Simulation summary

r2SCAN run on Fe7Al (Im-3m) finished: unit cell volume (Z = 2) = 190.6 Å³, volume per atom = 11.91 Å³
PET-MAD-S 1.6 (machine-learned potential) run on PdPtSi (F-43m, #216) finished: volume of the conventional unit cell = 183.7 Å³, number of formula units Z = 4
PBE run on omega-phase Zr finished: cell volume = 69.37 Å³, number of atoms in the cell = 3, volume per atom = 23.12 Å³
PBEsol run on In4C2SSe (I-4, #82) finished: unit cell volume (16 atoms) = 336.1 Å³
PBE+D3(BJ) run on wurtzite GaSb (P6_3mc, #186) finished: unit cell volume = 115.1 Å³, number of formula units Z = 2
revPBE run on HfTi3N4 (Cmmm) finished: unit cell volume = 333.5 Å³, number of formula units Z = 4
r2SCAN run on Al15ZrTb4 (R-3m, #166) finished: cell volume (hexagonal axes, 60 atoms) = 1124 Å³
r2SCAN run on RuWV4 (P4/mmm, #123) finished: volume of the unit cell (Z = 1) = 81.64 Å³
vdW-DF-cx run on Ta3Sb (Pm-3n) finished: unit cell volume = 146.0 Å³, number of atoms in the cell = 8
r2SCAN run on La4PAsSb2 (P2/m, #10) finished: conventional cell volume = 255.6 Å³, number of atoms in the cell = 8
PBEsol run on Sc2Cu2GeSn (P3m1, #156) finished: unit cell volume = 103.4 Å³, number of formula units Z = 1, volume per atom = 17.23 Å³
r2SCAN+SOC run on SnCu2BeSe2S2 (C2, #5) finished: conventional cell volume (16 atoms) = 318.3 Å³
r2SCAN run on Au3Pd (I4/mmm, #139) finished: volume of the conventional unit cell = 134.6 Å³, number of atoms in the cell = 8
MACE-MPA-0 (machine-learned potential) run on Ag3Hg2 (C2/m, #12) finished: conventional cell volume (10 atoms) = 197.6 Å³
rev-vdW-DF2 run on ordered In0.5Ga0.5N (Pmmn, #59) finished: unit cell volume (8 atoms) = 105.4 Å³
r2SCAN run on bcc Li finished: unit cell volume = 42.35 Å³, number of atoms in the cell = 2
PBEsol+D3 run on BrF3 (Cmc21) finished: conventional cell volume = 237.9 Å³, number of formula units Z = 4
MS-B86bl run on Pt2Hf3 (P-3m1, #164) finished: unit cell volume = 103.1 Å³, number of atoms in the cell = 5
r2SCAN run on CoMn2Ge (Imm2, #44) finished: unit cell volume (8 atoms) = 104.8 Å³
PBEsol run on Al8Rh3Ir3 (Pm, #6) finished: volume of the conventional unit cell (Z = 1) = 205.9 Å³
r2SCAN run on Os3MnLi (C2/m, #12) finished: unit cell volume = 582.0 Å³, number of atoms in the cell = 40
r2SCAN+SOC run on Pt6In2N (Fm-3m) finished: conventional cell volume (36 atoms) = 561.7 Å³, volume per atom = 15.60 Å³
PBEsol run on AlNiPtCo2Si (I2_12_12_1, #24) finished: conventional cell volume (24 atoms) = 317.9 Å³, volume per atom = 13.25 Å³
r2SCAN run on Ru3NiLi2Si2 (R3m, #160) finished: unit-cell volume (hexagonal axes) = 277.9 Å³, number of formula units Z = 3, volume per atom = 11.58 Å³